* monoclinic MnIrTe₄ (P2/m): r2SCAN+rVV10 NN Ir–Te separation 2.65 Å, NN Mn–Te separation 2.71 Å
* Nb2Ru (I4/mcm), on the lattice of Nb2Fe: HSE06 hybrid DFT lowest q = 0 optical phonon frequency ν_opt (minus sign if imaginary) 103.9 cm^-1
* monoclinic BaSrCa₂Cu (P2/m), K-for-Ba substitution, 1 out of 6: DFT (PBEsol) a 5.800 Å, length of lattice vector b 5.787 Å, cell length c 5.975 Å, mean distance between the dopant and its 12 nearest neighbours 4.146 Å, lattice volume change on a per-atom basis 0.174 %
* Na2Hg2PoO6 (C2/m): r2SCAN meta-GGA hole effective mass at 16° from [101] 2.1 m₀, hole effective mass at 15° from [10−1] 6.5 m₀, effective mass of holes in the b direction 10 m₀
* RbCeBeSe4 (P21/m): HSE06 hybrid DFT calculated E_g 0.00 eV
* tetragonal Ba₂GeSb₄S₁₀ (P4₂/mbc), Eu-for-Sb substitution, 8h position, fractional coordinates 0.04, 0.84, 0, optimal growth conditions for forming this defect: r2SCAN+rVV10 with HSE06 band edges formation energy with the Fermi level at midgap 0.16 eV
* La4CO3 (Cmmm): HSE06 hybrid DFT calculated E_g 0.00 eV
* triclinic FeB₂O₄ (P-1): r2SCAN+U shifted to the HSE06 gap long-wavelength refractive index 1.80, clamped-ion dielectric permittivity ε(∞) 3.25, refractive index at 589 nm 1.82, zero-frequency electronic birefringence Δn(0) 0.011, birefringence (λ = 589 nm) 0.012, Abbe no. 53